When Pd₂RhZr₆ [I4/mcm, No. 140] is calculated with r2SCAN, the magnetic moment is 0.00 μB per formula unit.
We ran r2SCAN on CaCd₂Pd [Cmcm, No. 63] and found that its magnetic moment is 0.00 μB per formula unit.
We ran PBEsol on CeCuSi [P6₃/mmc, No. 194] and found that its magnetic moment is 0.90 μB per formula unit.
When O₃VY [Imma, No. 74] is calculated with PBE (remark: other calculations of this phase find no net moment), the magnetic moment is 2.0 μB per formula unit.
We ran r2SCAN on NaGaH2 [Cmcm] and found that its magnetic moment is 0.00 μB per formula unit.
We ran PBEsol on antiperovskite Ca3SnO [Pm-3m] and found that its magnetic moment is 0.00 μB per formula unit.
When CrCsO₂ [Fdd2, No. 43] is calculated with r2SCAN+U, the magnetic moment is 3.0 μB per formula unit.
We ran r2SCAN on Sc₅Sn₃ [P6₃/mcm, No. 193] and found that its magnetic moment is 0.00 μB per formula unit.